Simulation summary

compound, theory, energy per unit interface area [J/m2]
Pt₂Ga₃/gallium nitride (101̄0), r²SCAN, 1.18
dicopper antimonide/germanium(100), r²SCAN, 0.56
"dizirconium silicide/silicon(100), with P segregated at the interface", r²SCAN, 0.44
Ru₂Si/cadmium sulfide (0001̄), r²SCAN, 1.46
NbPtSi on Ga2AsP(001), r²SCAN, 1.17
platinum monogermanide/gallium antimonide (110), r²SCAN, 0.48
LaPd₅/germanium(110), r²SCAN, -0.65
ScNi2 on Si(110), r²SCAN, -0.21
PdGa/zinc oxide (0001̄), r²SCAN, 1.31
TaPt₃/H-terminated diamond(111), r²SCAN, 1.10
"TaSi2 on Si(001), with segregated B", r²SCAN, 1.63
trichromium silicide/SiGe(110), r²SCAN, 1.72